Simulation summary

Rh2NbAl [P4/mmm] was studied in DFT (r2SCAN), where its dNN(Rh–Al) equals 2.57 angstrom and its dNN(Rh–Nb) equals 2.79 angstrom.

Pd(111) on a Li2SiO3(100) substrate was studied in r2SCAN+rVV10, where its interfacial separation equals 2.29 angstrom.

Within r2SCAN+rVV10, KZnInCl4 [P21/m] is found to have a CBM effective mass of 0.74 m_e.

amorphous arsenic-sulfur (50 at.% As and 50 at.% S) was studied in r2SCAN+rVV10 (remark: a learned potential made the glass), where its average BEC of As equals 1.32 e and its average BEC of S equals -1.32 e.

Cs2Tl3OsO6 [C2/m] was studied in DFT (r2SCAN), where its Vzz(Cs) equals 10.9 ×10²¹ V/m², its (Vxx − Vyy)/Vzz at the Cs site equals 0.07, its absolute value of eQV_zz/h at the cesium nucleus equals 0.903 MHz and its highest NQR transition frequency for Cs equals 0.193 MHz.

Within HSE06+SOC, n-type conduction in AgSnF5 [C2/c] is found to have a max. power factor/τ (T = 300 K) of 3.1 ×10¹⁰ W/(m K² s), a max. power factor/τ (T = 600 K) of 8.6 ×10¹⁰ W/(m K² s) and a max. power factor/τ (T = 900 K) of 15 ×10¹⁰ W/(m K² s).

BaLaCuS3 [Cmcm] was studied in r2SCAN+rVV10, where its ΔE(VB1–VB2) equals 0.00 eV.

Within HSE03, the (001) surface of NaMoF6 [Fm-3m] (4.2 Å film) is found to have a largest on-site spin moment of 0.600 μ_B.

Sc4GeBiSe2 [P2/m] was studied in DFT (r2SCAN), where its shear elastic modulus equals 47.8 GPa, its Young's modulus of elasticity equals 119 GPa, its Poisson's coefficient ν equals 0.24, its crystal density equals 5.76 g cm⁻³, its hydrostatic bulk modulus equals 76.1 GPa and its elastic anisotropy (universal index) equals 0.37.

Nb deposited on CdTe(001) was studied in DFT (r2SCAN), where its γ_int equals 0.47 J/m2.

BaSnV2O8 [C2/m] was studied in DFT (r2SCAN), where its mh* (∥ b) equals 1.3 m_e, its hole effective mass mh* at 26° from [100] equals 4.3 m_e and its hole effective mass at 26° from the normal to the ab plane equals 10 m_e.

Within DFT (r2SCAN), hexagonal yttrium orthophosphate [P6222] (for T = 300 K) is found to have an upper cut-off frequency enclosing 50% of the integrated spectral thermal conductivity κ(ω) of 70 cm-1 and an upper cut-off frequency enclosing 90% of the integrated spectral thermal conductivity κ(ω) of 211 cm-1.